Calculated properties

InCuSiSe4 [#82], at 600 kelvin / r2SCAN+rVV10 / lattice heat conductivity 2.2 W/m-K / lattice thermal conductivity κ_l in the absence of isotopic disorder 2.3 W/m-K / lattice thermal conductivity κ_L for 100 nm grains 1.4 W/m-K / lattice thermal diffusivity 1.4 mm²/s / constant-volume volumetric heat capacity ρc_v 1.65 MJ/(m³ K) / heat-capacity-weighted phonon–phonon linewidth in per cent of frequency 4.3
β-ZnPrPO [#166], at 300 kelvin / DFT-r2SCAN / a-axis phonon thermal conductivity κ_ph 12 W/m-K / lattice contribution to the b-axis thermal conductivity 12 W/m-K / phonon thermal conductivity parallel to c 6.3 W/m-K